First-principles data

According to rVV10, a nanosheet of TaHf2SSe5 (Cm) (1 layer) (remark: doubtful) has a work function of 5.06 eV. According to r²SCAN with spin–orbit coupling, electrons in Pd2In2O7 (Fd-3m) (remark: The electrons are so heavy that they may hop rather than move in bands, which the calculation assumes) has a highest power factor over relaxation time (300 K) of 18 ×10¹⁰ W/(m K² s), a highest power factor over relaxation time (600 K) of 25 ×10¹⁰ W/(m K² s) and a highest power factor over relaxation time (900 K) of 27 ×10¹⁰ W/(m K² s). At the r²SCAN shifted to the HSE06 gap level, AcNa5O4 (C2/m) shows an onset of direct absorption at 1 per μm of 3.93 eV, a theoretical onset above band gap of 0.40 eV, an onset of direct absorption at 10 per μm of 4.76 eV, a direct absorption at 589 nm of 0.00 per μm and an efficiency of an ideal solar cell 0.5 μm thick by direct absorption of 0.5 %. According to r²SCAN with HSE06 band edges, Li on Sr's site in SrCa2O3 (P-3m1) (in the growth that favours it most) (remark: further charges may be stable) has a formation energy with Fermi level at valence band top (charge +1) of 1.59 eV, a formation energy with Fermi level at valence band top (charge 0) of 1.35 eV and a formation energy with Fermi level at valence band top (charge -1) of 2.27 eV. According to DFT-PBEsol, NiTi (P21/m) has a theoretical band gap of 0.00 eV. When it is measured, the band gap is 0 eV (martensite, metallic, no gap). According to DFT-PBEsol, a (001) thin film of BiZnTi (about 14 Å thick ({001} on the underlying tetragonal axes), with Sn for the outermost Bi) has a density of states within about 0.2 eV of the Fermi level of 0.631 states/eV per atom. At the DFT-r2SCAN level, Si0.92Ba0.08O0.491N0.953 glass (remark: a learned potential made the glass) shows a static dielectric constant of 7.784. At the DFT-PBEsol level, Ni3PtSr2 (R-3m) shows a lowest optical phonon at the zone centre (negative if imaginary) of 88.63 cm⁻¹. According to r²SCAN+U, NiZnF6 (R-3) has a nearest neighbours (Ni–F) of 1.78 Å and a nearest neighbours (Zn–F) of 2.00 Å. At the r²SCAN+rVV10 level, C14H17NO3 (P-1) shows a distance to the next valence band of 0.02 eV. At the r²SCAN with HSE06 band edges level, a magnesium vacancy in InMg2SbN4 (Pmn21) (in equilibrium with the phases into which the crystal would decompose) (remark: further charges may be stable) shows a formation energy with Fermi level at valence band top (charge -2) of 8.82 eV. According to DFT-HSE06, SmTlSe2(10-110) (R-3m) (outermost layer Se, subsurface TlSm, from the bulk band edges) (remark: 4f levels left out) has a surface electron affinity of 2.95 eV. At the r²SCAN+rVV10 level, the interface between Nb(110) and Ta-ended TaN(0001) (tungsten carbide structure) (remark: this method failed its lab check) shows a work of separation of 5.28 J/m², a work of adhesion (at most twice the metal's surface energy) of 4.96 J/m² and a contact angle of 0 degrees. According to r²SCAN+rVV10 shifted to the HSE06 gap, TlBCl4 (P-421c) has an onset of direct absorption at 1 per μm of 5.78 eV, a theoretical onset above band gap of 0.01 eV, an onset of direct absorption at 10 per μm of 6.04 eV, a direct absorption at 589 nm of 0.00 per μm and an efficiency of an ideal solar cell 0.5 μm thick by direct absorption of 0.0 %. At the r²SCAN+rVV10 with HSE06 band edges level, ZnRh2O4(111) deposited on InF3(01-12) shows a valence offset (film less substrate) of 4.41 eV and a conduction offset (film less substrate) of 0.905 eV. At the DFT-HSE06 level, a neutral tellurium vacancy (next to 2 Cd and 2 Zn) in Zn3CdSTe3 (Pmm2) (32-atom cell) shows a theoretical widest gap near the Fermi level of 2.020 eV and a theoretical gap between filled and empty levels of 2.020 eV. At the DFT-r2SCAN level, LiEuP4O12 (C2/c) (at 300 K) shows a lattice thermal conductivity within one 100 nm grain (a) of 2.1 W/(m K), a lattice thermal conductivity within one 100 nm grain (b) of 2.1 W/(m K) and a lattice thermal conductivity within one 100 nm grain (c) of 1.7 W/(m K). According to DFT-HSE06, arsenic at the ruthenium position in CsCl-type ruthenium aluminide (3.7% As) has a density of states within about 0.4 eV of the Fermi level of 0.547 states/eV per atom. According to DFT-r2SCAN, okayamalite (Ca2B2SiO7) has a mean electron mass of 0.58 electron masses. At the r²SCAN+rVV10 shifted to the HSE06 gap level, C8H10CuN6S2 (P-1) shows an onset of direct absorption at 1 per μm of 3.39 eV, a theoretical onset above band gap of 0.01 eV, an onset of direct absorption at 10 per μm of 3.66 eV, a direct absorption at 589 nm of 0.00 per μm and an efficiency of an ideal solar cell 0.5 μm thick by direct absorption of 1.6 %. According to DFT-HSE06, warwickite-type MgFeO4B has an electronic permittivity of 3.64, a refractive index of 1.91, a birefringence of 0.083, a reflectance below the gap of 0.097 and an electronic polarisability of 7.55 Å³ per formula unit. According to r²SCAN+U, Fe4CaSr3O12 (Amm2) has a nearest neighbours (Fe–O) of 1.91 Å, a nearest neighbours (Ca–O) of 2.50 Å and a nearest neighbours (Sr–O) of 2.59 Å. According to DFT-r2SCAN, Fe2VY (P4/mmm) has an absorption of a small sphere in water (400 to 700 nm) of 16 μm²/μm³ and an absorption of a small sphere in water (700 to 1350 nm) of 4.7 μm²/μm³. According to DFT-r2SCAN, YMg9Ag3 (C2/m) has an absorption of a small sphere in water (400 to 700 nm) of 16 μm²/μm³ and an absorption of a small sphere in water (700 to 1350 nm) of 4.0 μm²/μm³.